Simulation summary

[r2SCAN meta-GGA] BaAu2 [I41/amd, #141]: reflectance at 450 nm = 48 %, reflectance at 550 nm = 52 %, reflectance at 633 nm = 48 %, reflectance at 650 nm = 47 %
[r2SCAN meta-GGA] Nb6Cu7 [R-3m]: average Nb Bader charge = 0.62 e, average Cu Bader charge = -0.53 e
[r2SCAN meta-GGA] ordered TiTa1.5Nb0.5 [P21/m, #11]: density of states at the Fermi energy = 1.39 per eV per atom
[r2SCAN meta-GGA] CrFe2Ni [Cmm2]: density of states at the Fermi energy = 0.74 per eV per atom
[DFT-LDA] TlHCl2 [P21/m, #11], isolated sheet, 1-layer: surface ionisation energy = 6.66 eV
[PET-OMAD-S (machine-learned potential)] BaIn4Sb2 [C2/m] (remark: without LO-TO splitting): ω_max(Γ) = 150 cm^-1
[r2SCAN meta-GGA] NbAu4Zn3 [P4/mmm, #123]: reflection dip wavelength λ_dip = 580 nm, R at the reflectance dip = 55 %
[r2SCAN+rVV10] Cs2HfBr4Cl2 [C2/m]: heat of formation = -2.07 eV/atom
[r2SCAN meta-GGA] Y6CN2S2 [C2/m, #12]: stiffness coefficient c46 = -1.3 GPa
[r2SCAN+rVV10] cubic GeTe(100) on a cubic GaN(110) substrate: separation work = 1.13 J/m², shortest interatomic distance across the interface = 1.92 Å, interface dipole = -0.227 eV
[PBEsol+DMFT] Pd3In [P63/mmc, #194], (0001)-oriented surface, slab thickness = 11.3 Å: largest screened d-shell local moment in the paramagnetic phase = 0.025 μ_B, largest instantaneous d-electron local moment = 0.663 μ_B, effective mass enhancement = 1.038
[HSE06 hybrid DFT] Hf2FeNiBi2 [I-42d]: calculated Eg (direct) = 1.33 eV, bandgap calculated with spin–orbit coupling (SOC) = 0.90 eV, calculated Eg^dir (with SOC) = 1.28 eV
[r2SCAN + spin-orbit coupling] AlNb3(PO4)6 [R3, #146]: SOC-corrected r2SCAN band gap = 3.39 eV
[r2SCAN+rVV10 with HSE06 band edges] Pnma NiGe(011) on F-43m GaP(110) (remark: this method failed a lab check: a barrier's change between two metals on one substrate): barrier height ΦBn = 1.38 eV, barrier height ΦBp = 0.83 eV
[r2SCAN meta-GGA] Ca2Mg3Au2In [Cm, #8]: N_3d(EF) of Ca in states/(eV·Ca atom) = 0.49, N_5d(EF) of Au in states/(eV·Au atom) = 0.046, N_5s(EF) of In in states/(eV·In atom) = 0.042, N_5p(EF) of In in states/(eV·In atom) = 0.72
[r2SCAN meta-GGA] Rb2Pt(IO3)6 [R-3]: G = 21.2 GPa, Young's modulus = 50.9 GPa, Poisson's ratio = 0.20, density ρ = 5.42 g/cc, bulk modulus under hydrostatic loading = 27.8 GPa, universal anisotropic index = 0.22
[DFT (PBEsol)] NbVWSi6 [Fmm2, #42]: density of states within about 0.2 eV of the Fermi energy = 0.321 states/eV per atom, VRH shear modulus G = 158.6 GPa, VRH Young's modulus = 376.0 GPa, νH = 0.185, longitudinal sound speed in the polycrystalline material = 7.774 km/s, polycrystalline transverse sound velocity = 4.833 km/s
[r2SCAN meta-GGA] CuAu5Si [P4/mmm]: L* value = 87, a* = 3, b* (CIELAB color) = 15, CIELAB chroma C* = 15
[r2SCAN+rVV10] amorphous Ge-Se-Te (38 at.% Se and 12 at.% Te, balance Ge) (remark: a learned potential made the glass): density ρ = 4.963 g/cc, Young's modulus = 29.6 GPa, average coordination number = 2.97, average bond length = 2.539 Å, ΔEf = -0.0647 eV/atom
[r2SCAN meta-GGA] Y9Al3N2 [P-3m1, #164]: N_4d(EF) of Y in states/(eV·Y atom) = 0.95, N_3p(EF) of Al in states/(eV·Al atom) = 0.16, N_2p(EF) of N in states/(eV·N atom) = 0.091
[HSE06 hybrid DFT] TlEuMo2O8 [P4/nnc]: calculated band gap = 2.75 eV
[r2SCAN + spin-orbit coupling] Cu2HgSnTe3Se [Cm, #8] (remark: The undoped crystal's own electrons and holes change the coefficient by 10 μV/K or more up to 10²⁰ per cm³ at 300 K, up to 10²⁰ at 600 K and up to 10²⁰ at 900 K, and the second set's often at heavier doping and lower temperature too. Those values, of which some even have their sign reversed, hang on the overlap, and on giving electrons and holes the same relaxation time. r2SCAN can close a real gap. HSE06 gives these bands a gap of 0.15 eV): intrinsic σ/τ along the most conductive axis at room temperature = 7.5 ×10¹⁸ per Ω m s, intrinsic σ/τ along the most conductive axis at 600 K = 9.6 ×10¹⁸ per Ω m s, intrinsic σ/τ along the most conductive axis at 900 K = 13 ×10¹⁸ per Ω m s, relaxation-time-normalized conductivity at room temperature (undoped, second-highest principal value) = 6.4 ×10¹⁸ per Ω m s, relaxation-time-normalized conductivity at 600 K (undoped, second-highest principal value) = 8.0 ×10¹⁸ per Ω m s, relaxation-time-normalized conductivity at 900 K (undoped, second-highest principal value) = 11 ×10¹⁸ per Ω m s
[r2SCAN meta-GGA] Ni3Si2 [Pnma, #62]: optical dielectric constant (real part, 633 nm) = -5.0, imaginary part of the dielectric function at 633 nm = 15
[r2SCAN meta-GGA] MgCdZn2S4 [I-42m, #121] (remark: signs depend on the cell's orientation): second-order non-linear optical coefficient d14 = 7.84 pm/V